Computed values

We ran r²SCAN on Ag16Cd8PdSi7O32 [P1, No. 1] and found that its volume of the conventional unit cell (Z = 1) is 859.5 Å³.
We ran r²SCAN on SrCo2BeSi [I4mm, No. 107] and found that its unit cell volume (Z = 2) is 163.1 Å³.
We ran r²SCAN+rVV10 on KCl3 [Pnma, No. 62] and found that its volume of the unit cell is 422.7 Å³ and its number of atoms in the cell is 16.
When ScSbO4 [P2/c, No. 13] is calculated with r²SCAN+rVV10, the cell volume is 139.1 Å³ and the number of atoms in the cell is 12.
We ran r²SCAN on Hf4Ru5In [P4/mmm, No. 123] and found that its cell volume V (10 atoms) is 167.7 Å³.
When Ra2LuIrO6 [Fm-3m] is calculated with r²SCAN, the unit cell volume (40 atoms) is 587.2 Å³.
When HfMoO5 [Pm] is calculated with GGA-PBEsol, the unit cell volume (14 atoms) is 179.2 Å³ and the volume per atom is 12.80 Å³.
We ran HISS on Sc4As3S [Cmmm, No. 65] and found that its unit cell volume (16 atoms) is 314.3 Å³.
When AuZn [P4/nmm, No. 129] is calculated with HSE, the unit cell volume is 65.26 Å³ and the number of formula units Z is 2.
We ran MACE-MPA-0 (machine-learned potential) on Ti8MoWIr6 [I4/mmm, No. 139] and found that its unit cell volume is 486.5 Å³ and its number of formula units Z is 2.
We ran r²SCAN+rVV10 on Cs2HgS2 [Pbam] and found that its volume of the unit cell (10 atoms) is 362.9 Å³ and its volume per atom is 36.29 Å³.
When MgHg2BeS4 [P3m1, No. 156] is calculated with GGA-PBEsol, the unit cell volume is 348.9 Å³ and the number of formula units Z is 2.
We ran GGA-PBEsol on NbSiC2 [P-4m2, No. 115] and found that its unit cell volume (Z = 1) is 48.90 Å³.
We ran r²SCAN on CaV2O4S [P-1, No. 2] and found that its unit cell volume is 217.9 Å³, its number of formula units Z is 2 and its volume per atom is 13.62 Å³.
When PbAg2GeS3Se [P2_1, No. 4] is calculated with PET-OMat-S (machine-learned potential), the volume of the unit cell is 392.7 Å³, the number of formula units Z is 2 and the volume per atom is 24.54 Å³.
We ran vdW-DF3-opt2 on ordered Al0.5Ga0.5N [Cmmm, No. 65] and found that its cell volume (16 atoms) is 184.9 Å³.